monoclinic Se$_{4}$Tl$_{4}$U [C2/m] by r2SCAN+rVV10 → conduction-band effective mass 2.40 m_0
monoclinic Cl$_{4}$H$_{2}$Sn$_{2}$ [P2$_{1}$/c] by rVV10 → conduction-band effective mass 1.38 m_0
tetragonal As$_{2}$CdRb$_{2}$Yb [P$\bar{4}$m2] by r2SCAN+rVV10 → conduction-band effective mass 0.60 m_0
orthorhombic GePTe [Pnna] by r2SCAN+rVV10 → conduction-band effective mass 0.68 m_0
tetragonal Ag$_{2}$BeS$_{4}$Sn [I$\bar{4}$] by DFT (r2SCAN) → conduction-band effective mass 0.23 m_0
tetragonal Al$_{3}$CuN$_{2}$S$_{2}$ [P$\bar{4}$m2] by HISS → conduction-band effective mass 0.69 m_0
monoclinic AlBaS$_{4}$Y [P2$_{1}$/m] by r2SCAN+rVV10 → conduction-band effective mass 0.67 m_0
CaPdF5 [Immm] by DFT (r2SCAN) → conduction-band effective mass 2.10 m_0
monoclinic C$_{10}$H$_{8}$Hg$_{2}$N$_{6}$S$_{4}$ [C2/c] by r2SCAN+rVV10 → conduction-band effective mass 2.30 m_0
orthorhombic C$_{2}$LiLuN$_{4}$ [Pbcn] by DFT (r2SCAN) → conduction-band effective mass 1.40 m_0
Rb2TeBr3Cl3 [Cm] by DFT (r2SCAN) (remark: doubtful) → conduction-band effective mass 0.54 m_0
monoclinic Al$_{2}$Ga$_{3}$N$_{4}$P [Cm] by TASK → conduction-band effective mass 0.24 m_0
tetragonal ScTaO$_{4}$ (scandium orthotantalate) [I4$_{1}$/amd] by DFT (r2SCAN) → conduction-band effective mass 1.08 m_0
orthorhombic ordered TlBr$_{0.8}$Cl$_{0.2}$ [Immm] by r2SCAN+rVV10 → conduction-band effective mass 0.34 m_0
Sr2CuF7 [C2/c] by DFT (r2SCAN) → conduction-band effective mass 4.20 m_0
triclinic C$_{14}$H$_{18}$N$_{2}$O [P$\bar{1}$] by r2SCAN+rVV10 → conduction-band effective mass 17.00 m_0